- GdErAg2S4 (Cmm2): r2SCAN net magnetisation (Er-4f moments not included) 0.00 μB per formula unit